Computed values

the learned potential PET-OMATPES, at its own relaxed structure and not DFT's gives U2MnC2 [I4/mmm] a MLIP-relaxed volume of 15.72 A^3/atom, a MLIP formation energy (MLIP-relaxed structures) of -0.269 eV/atom and an energy relative to competing phases from a machine-learning potential at its own optimized geometries of -14 meV per atom.

the learned potential PET-MAD, at its own relaxed structure and not DFT's gives Mo3Ru3BP2 [P-62m] a MLIP-relaxed volume of 12.95 A^3/atom, a MLIP formation energy (MLIP-relaxed structures) of -0.329 eV/atom and an energy relative to competing phases from a machine-learning potential at its own optimized geometries of 165 meV per atom.

the learned potential PET-OMATPES, at its own relaxed structure and not DFT's gives Ni8Rh5As5 [I4/m] a MLIP-relaxed volume of 12.54 A^3/atom, a MLIP formation energy (MLIP-relaxed structures) of -0.176 eV/atom and an energy relative to competing phases from a machine-learning potential at its own optimized geometries of 167 meV per atom.

the learned potential PET-MAD, at its own relaxed structure and not DFT's predicts that Li8SrSn [R3m] has a MLIP-relaxed volume of 22.99 A^3/atom, a MLIP formation energy (MLIP-relaxed structures) of -0.169 eV/atom and an energy relative to competing phases from a machine-learning potential at its own optimized geometries of 54 meV per atom.